First-principles data

cerussite (PbCO$_{3}$), bismuth substituting for lead by r2SCAN with HSE06 band edges (remark: further charges may be stable) -> zero-phonon transition energy for hole capture by the q = 0 defect 3.43 eV, relaxation energy E$_{rel}$ (hole capture, initial charge 0) 1.66 eV, mean phonon energy E$_{ph}$ for capture of a hole by the 0 charge state 48 meV, lower-bound estimate of the Huang–Rhys parameter S for hole trapping in charge state 0 34.3, classical NMP hole-capture barrier (initial charge state 0) 0.47 eV, PL peak position for radiative hole capture by the 0 charge state 1.77 eV
orthorhombic CuScSb$_{2}$S$_{5}$ (Cmc2$_{1}$), fluorine substituting for sulfur, 4a site at (0, 0.15, 0.43) by r2SCAN+rVV10 with HSE06 band edges -> zero-phonon transition energy for hole capture by the q = -1 defect 0.97 eV, classical NMP hole-capture barrier (initial charge state -1) 0.06 eV
orthorhombic KBePO$_{4}$ (Pna2$_{1}$), vacant oxygen site, 4a site at (0.01, 0.59, 0.01) by r2SCAN with HSE06 band edges (remark: further charges may be stable; From another starting structure this defect rearranged the whole cell, so a lower form exists, its energies are upper limits, and its levels may be wrong) -> ZPL position for electron capture by a center of charge +1 4.38 eV, Franck–Condon shift for electron capture at charge +1 2.11 eV, mean phonon energy ħω for electron capture at q = +1 81 meV, classical electron capture barrier for charge state +1 0.61 eV, emission peak energy for radiative electron capture in charge state +1 2.27 eV, emission linewidth at room temperature for electron capture by the +1 charge state 1.01 eV
BaBi2O6 (P-31m), Sn on Bi's site by r2SCAN with HSE06 band edges -> ZPL position for electron capture by a center of charge 0 1.34 eV, Franck–Condon shift for electron capture at charge 0 1.25 eV, mean phonon energy ħω for electron capture at q = 0 50 meV, HR factor S, lower limit (e⁻ capture, charge state 0) 25.0, classical electron capture barrier for charge state 0 0.00 eV
α-V$_{2}$O$_{5}$ (Pmmn), molybdenum substituting for vanadium by HSE (remark: further charges may be stable) -> zero-phonon transition energy for hole capture by the q = 0 defect 2.44 eV, relaxation energy E$_{rel}$ (hole capture, initial charge 0) 0.79 eV, mean phonon energy E$_{ph}$ for capture of a hole by the 0 charge state 93 meV, lower-bound estimate of the Huang–Rhys parameter S for hole trapping in charge state 0 8.5, classical NMP hole-capture barrier (initial charge state 0) 0.86 eV, PL peak position for radiative hole capture by the 0 charge state 1.65 eV
trigonal LiInMo$_{3}$O$_{8}$ (P3m1), molybdenum on the indium site by r2SCAN with HSE06 band edges (remark: further charges may be stable) -> ZPL position for electron capture by a center of charge +1 1.57 eV, Franck–Condon shift for electron capture at charge +1 0.30 eV, mean phonon energy ħω for electron capture at q = +1 68 meV, HR factor S, lower limit (e⁻ capture, charge state +1) 4.4, classical electron capture barrier for charge state +1 1.35 eV, emission peak energy for radiative electron capture in charge state +1 1.27 eV
orthorhombic ordered Mg$_{0.25}$Zn$_{0.75}$O (Pmn2$_{1}$), nitrogen substituting for oxygen, 2a site at (0, 0.17, 0.62) by r2SCAN with HSE06 band edges (remark: further charges may be stable) -> zero-phonon transition energy for hole capture by the q = -1 defect 2.00 eV, relaxation energy E$_{rel}$ (hole capture, initial charge -1) 0.59 eV, mean phonon energy E$_{ph}$ for capture of a hole by the -1 charge state 49 meV, lower-bound estimate of the Huang–Rhys parameter S for hole trapping in charge state -1 12.0, classical NMP hole-capture barrier (initial charge state -1) 0.85 eV, PL peak position for radiative hole capture by the -1 charge state 1.41 eV
Ge2SiO6 (C2/c), Sb on Ge's site by r2SCAN with HSE06 band edges -> zero-phonon transition energy for hole capture by the q = 0 defect 3.24 eV, relaxation energy E$_{rel}$ (hole capture, initial charge 0) 1.88 eV, mean phonon energy E$_{ph}$ for capture of a hole by the 0 charge state 55 meV, classical NMP hole-capture barrier (initial charge state 0) 0.25 eV, PL peak position for radiative hole capture by the 0 charge state 1.36 eV, full width at half maximum of the emission band at room temperature for hole capture at charge 0 0.85 eV